DFT results

r²SCAN predicts that TiRhAs (titanium rhodium arsenide) in No. 62 has a conventional cell volume (Z = 4) of 179.3 Å³.